{"compound": "TiAg2", "space_group": "P4/nmm", "method": "PBEsol+DMFT", "electronic heat capacity coefficient γ [mJ/(mol K²)]": 4.989}
{"compound": "IrCo2Al", "system": "thin (110)-oriented layer, thickness ~7 Å, Cu replacing the outermost Al atoms", "method": "PBEsol+DMFT", "electronic heat capacity coefficient γ [mJ/(mol K²)]": 33.400}
{"compound": "Co3AlCu3", "space_group": "Cm", "method": "PBEsol+DMFT", "electronic heat capacity coefficient γ [mJ/(mol K²)]": 57.638}
{"compound": "PdAsO4", "space_group": "I41md", "method": "PBEsol+DMFT", "electronic heat capacity coefficient γ [mJ/(mol K²)]": 12.576}
{"compound": "Hf2Mn4Al3", "space_group": "P-3m1", "system": "lattice fixed to that of Ti2Mn4Al3", "method": "PBEsol+DMFT", "electronic heat capacity coefficient γ [mJ/(mol K²)]": 64.062}
{"compound": "Ti2WAl(110) slab", "space_group": "P4/mmm", "system": "film 4.6 angstroms in thickness", "method": "PBEsol+DMFT", "electronic heat capacity coefficient γ [mJ/(mol K²)]": 13.192}
{"compound": "SnNbS3Se", "space_group": "P3m1", "method": "PBEsol+DMFT", "electronic heat capacity coefficient γ [mJ/(mol K²)]": 7.836}
{"compound": "Mn2Ni3", "space_group": "R-3m", "system": "(10-10)-plane biaxial strain: -2.4%", "method": "PBEsol+DMFT", "electronic heat capacity coefficient γ [mJ/(mol K²)]": 37.515}
{"compound": "TaTiCoIn", "space_group": "P4mm", "system": "lattice fixed to that of HfTiCoIn", "method": "PBEsol+DMFT", "electronic heat capacity coefficient γ [mJ/(mol K²)]": 25.488}
{"compound": "Ni8N", "space_group": "Fm-3m", "system": "[001] axis strained uniaxially by +1.5%", "method": "PBEsol+DMFT", "electronic heat capacity coefficient γ [mJ/(mol K²)]": 87.363}
{"compound": "TaCuRhZn", "space_group": "I-4m2", "method": "PBEsol+DMFT", "electronic heat capacity coefficient γ [mJ/(mol K²)]": 12.196}
{"compound": "Zr7TiN4", "space_group": "Imm2", "method": "PBEsol+DMFT", "electronic heat capacity coefficient γ [mJ/(mol K²)]": 11.27}